First-principles data

LaZnInGa2 (Imm2) / BLYP / volume 23.8 Å³/atom